Computed values

Q: What does r2SCAN+rVV10 give for ZrGeTe3Se (space group Cmc21)?
A: The mean electron effective mass is 0.54 m_e.

Task: estimate the r2SCAN result for BiO3Sr (space group R-3).
Answer: mean electron effective mass 0.37 m_e

Q: What does r2SCAN give for NaBiHgF6 (space group P3)?
A: The mean electron effective mass is 2.60 m_e.

Q: What does r2SCAN+rVV10 give for C8H21O4PS (space group P-1)?
A: The mean electron effective mass is 2.90 m_e.

Q: What does LAK give for Al2BaO8Zr2 (space group P-3)?
A: The mean electron effective mass is 0.54 m_e.

Q: What does r2SCAN+U give for MgO2V (space group R-3m)?
A: The mean electron effective mass is 0.41 m_e.

Task: estimate the r2SCAN+U+rVV10 result for Cl4CrCs2 (space group Cmce).
Answer: mean electron effective mass 1.90 m_e

Task: estimate the r2SCAN+U result for FeO (space group C2/m).
Answer: mean electron effective mass 0.36 m_e

Task: estimate the r2SCAN result for paratellurite (O2Te).
Answer: mean electron effective mass 1.00 m_e

Task: estimate the r2SCAN+rVV10 result for Se2W (space group P-6m2).
Answer: mean electron effective mass 0.56 m_e

Task: estimate the HSE06+D3 result for C5H3BrN2O2 (space group P1) (at 4 GPa).
Answer: mean electron effective mass 1.55 m_e

Task: estimate the GLLB-SC result for a two-dimensional crystal of Cl2Mg.
Answer: mean electron effective mass 0.42 m_e